| Formula | Symmetry | Case | Theory | Result |
|---|---|---|---|---|
| magnesium beryllium sulfide (MgBe2S3) | #9 | Be-on-Mg antisite | r²SCAN with HSE06 band edges | number of singly occupied orbitals in the +1 charge state 1; number of singly occupied orbitals in the 0 charge state 0.00 |
| Cs2GeClBr3 | #71 | biaxially strained by -1% in the (001) plane | SCAN+rVV10 | mean atomic volume 35.9 A^3/atom |